First-principles data

1. Y2AlN3 (space group Immm): DFT-r2SCAN (remark: without LO-TO splitting) top zone-centre optical mode 596 1/cm
2. Cs2AuBr7(100) slab (space group I4/mmm), d_slab = 15.9 Å: DFT-PBEsol calculated electronic band gap 1.1 eV
3. MgMnO2 (space group Pmmn): DFT-HSE06 calculated electronic band gap 3.6 eV
4. TiAl3 (space group R-3m): DFT-r2SCAN V/N 16 Å3/atom
5. Rb3Ta2AsS11 (space group Cc): revTPSS calculated electronic band gap 2.0 eV; vs experiment: optical gap 2.21 eV (powder, electronic absorption spectroscopy)
6. P6/mmm LaCu2(0001) on P63/mmc Al5C3N(0001): r2SCAN+rVV10 shortest distance across the interface 2.10 Å, dipole-induced potential shift at the interface 0.963 eV
7. Y3Ru2Ge7 (space group Cmmm): DFT-r2SCAN C_abs/V of a small sphere in water (400–700 nm) 14 μm²/μm³, C_abs/V of a small sphere in water (700–1350 nm) 5.9 μm²/μm³
8. CaPdZn11 (space group C2/m): DFT-r2SCAN reflectance at 450 nm 66 %, reflectance at 550 nm 69 %, reflectance at 633 nm 73 %, reflectance at 650 nm 73 %